DFT results

r2SCAN+rVV10 run on CH2N4 in P1, triclinic finished: vibrational free energy at 50 K = 187 meV atom⁻¹, vibrational free energy at 100 K = 186 meV atom⁻¹, vibrational free energy at 200 K = 178 meV atom⁻¹, vibrational free energy at 298 K = 167 meV atom⁻¹, vibrational free energy at 600 K = 113 meV atom⁻¹, vibrational free energy at 1000 K = 4 meV atom⁻¹
r2SCAN+rVV10 run on CsCeTe4 in P4/nbm finished: Ce spin moment magnitude (with SOC) = 0.97 μB, total spin magnetization with SOC = 0.99 μB per formula unit
GGA-PBEsol run on BrClS2Sn3 in Cm, monoclinic finished: lowest Γ-point phonon frequency excluding acoustic modes (imaginary reported as negative) = 48.17 cm-1
r2SCAN+rVV10 run on hexagonal lanthanum tribromide, T/K = 300 finished: κL along a = 1.3 W/mK, κL along b = 1.3 W/mK, c-axis lattice thermal conductivity = 2.6 W/mK
HSE run on Ru3Al2B2 in Cmmm, Ga substituting for Al, 1 in 10 finished: substitutional energy = 0.95 eV
r²SCAN run on Ta3Sb in Pm-3n, (211) surface (remark: on (211), nearest to Ta) finished: energy barrier for H2 dissociation from the molecularly adsorbed state (r²SCAN) = 0.05 eV, dissociative chemisorption energy of H2 with fragments on neighbouring sites at the r²SCAN level = -1.34 eV, DFT-r2SCAN transition-state energy for bond cleavage in H2 = -0.45 eV
HSE run on ordered Hf0.5Zr0.5O2 in Pc, monoclinic, Sc(Hf)–Mg(Hf) center, chemically ordered alloy (remark: the host may rearrange around Mg_Hf–Sc_Hf(0)) finished: (0/-) charge transition level above the VBM = 0.92 eV, (0/-) charge transition level below the CBM = 4.66 eV
HSE run on C22H16N2O12 in P-1, triclinic finished: calculated smallest valence-to-conduction band separation at the same k-point = 4.30 eV, calculated energy gap including spin-orbit interaction = 4.25 eV